Computed values

| Compound | Space group | Method | Result |
|---|---|---|---|
| P<sub>5</sub>V<sub>3</sub> | Cm | r²SCAN, harmonic, at constant volume | lattice specific heat at 298 K in the harmonic approximation (r2SCAN) 165.6 J/(mol K) |
| AsCu<sub>5</sub> | P-62m | r²SCAN | E above hull 47 meV atom⁻¹; atomization energy per atom 3.68 eV per atom; N(E<sub>F</sub>) 0.35 per eV per atom; bare electronic specific heat coefficient γ 4.98 mJ/(mol K²); density ρ 8.85 g cm⁻³ |
| CuLi<sub>2</sub>O<sub>7</sub>P<sub>2</sub> | C2/c | r²SCAN | vibrational contribution to the entropy at 50 K 14 J/(mol K); vibrational contribution to the entropy at 100 K 47 J/(mol K); vibrational contribution to the entropy at 200 K 120 J/(mol K); vibrational contribution to the entropy at 298 K 188 J/(mol K); vibrational contribution to the entropy at 600 K 348 J/(mol K); vibrational contribution to the entropy at 1000 K 486 J/(mol K) |
| Au<sub>2</sub>IrSc<sub>3</sub> | P4/mmm | r²SCAN | E above hull 15 meV atom⁻¹; atomization energy per atom 5.28 eV per atom; N(E<sub>F</sub>) 0.60 per eV per atom; bare electronic specific heat coefficient γ 8.46 mJ/(mol K²); density ρ 10.84 g cm⁻³; ΔH<sub>f</sub> (incl. SOC) -0.951 eV per atom |
| Al<sub>4</sub>Ba<sub>3</sub>Pd<sub>4</sub> | Immm | r²SCAN | E above hull 94 meV atom⁻¹; atomization energy per atom 3.95 eV per atom; N(E<sub>F</sub>) 0.34 per eV per atom; bare electronic specific heat coefficient γ 8.8 mJ/(mol K²); density ρ 6.28 g cm⁻³ |
| FeHfTi | Imma | r²SCAN | E above hull 20 meV atom⁻¹; atomization energy per atom 5.37 eV per atom; N(E<sub>F</sub>) 0.47 per eV per atom; bare electronic specific heat coefficient γ 3.36 mJ/(mol K²); density ρ 9.53 g cm⁻³; ΔH<sub>f</sub> (incl. SOC) -0.137 eV per atom |
| pyrochlore Gd<sub>2</sub>O<sub>7</sub>Ru<sub>2</sub> | - | r²SCAN | heat capacity C<sub>v</sub> at 50 K 34 J/(mol K); heat capacity C<sub>v</sub> at 100 K 87 J/(mol K); heat capacity C<sub>v</sub> at 200 K 170 J/(mol K); heat capacity C<sub>v</sub> at 298 K 214 J/(mol K); heat capacity C<sub>v</sub> at 600 K 256 J/(mol K); heat capacity C<sub>v</sub> at 1000 K 267 J/(mol K) |
| PdV<sub>7</sub> | I4/mmm | r²SCAN | E above hull 9 meV atom⁻¹; atomization energy per atom 4.69 eV per atom; N(E<sub>F</sub>) 0.80 per eV per atom; bare electronic specific heat coefficient γ 15.04 mJ/(mol K²); density ρ 7.20 g cm⁻³ |